First-principles data

BaZnBiAs (I4/mmm), no spin
functional: r2SCAN meta-GGA
mass per unit volume: 7.04 g/cm³
atomization energy per atom: 2.95 eV/atom
DOS at the Fermi level: 0.115 per eV per atom

TiMnB (Pnma)
functional: r2SCAN meta-GGA
mass per unit volume: 5.79 g/cm³
atomization energy per atom: 5.27 eV/atom
DOS at the Fermi level: 0.448 per eV per atom